Computed values

When Sr2GeF8 (No. 12) is calculated with r2SCAN, the volume of the unit cell is 324.9 Å³, the number of atoms in the cell is 22 and the volume per atom is 14.77 Å³.

We ran PBEsol on wurtzite AlSb (P63mc) and found that its volume of the conventional unit cell (Z = 2) is 116.6 Å³.

When Pt5InAs (No. 123) is calculated with r2SCAN, the unit cell volume (Z = 1) is 114.9 Å³ and the volume per atom is 16.41 Å³.

We ran r2SCAN on MnCo2ZnN (No. 123) and found that its volume of the conventional unit cell is 54.55 Å³ and its number of atoms in the cell is 5.

When tantalum tetrachloride (No. 12) is calculated with LAK, the cell volume is 498.2 Å³ and the number of atoms in the cell is 20.

When PtAg3 (No. 12) is calculated with LDA, the cell volume V is 125.6 Å³ and the number of atoms in the cell is 8.

When Ba2AgB2S6 (C2/m) is calculated with WC, the volume of the conventional unit cell (22 atoms) is 492.9 Å³.

We ran PBEsol on Bi7O5F11 (No. 5) and found that its cell volume is 680.3 Å³ and its number of atoms in the cell is 46.

We ran MEAM (force field) on L12 PdCu3 (Pm-3m) and found that its volume of the conventional unit cell (Z = 1) is 48.19 Å³.

We ran PBE on CaAu2Ge2 (No. 139) and found that its conventional cell volume is 211.8 Å³, its number of formula units Z is 2 and its volume per atom is 21.18 Å³.

When S8O (Cm) is calculated with r2SCAN+D4, the unit cell volume is 456.3 Å³ and the number of atoms in the cell is 18.

When In2Al2N3Sb (No. 8) is calculated with r2SCAN, the unit-cell volume (Z = 2) is 275.7 Å³ and the volume per atom is 17.23 Å³.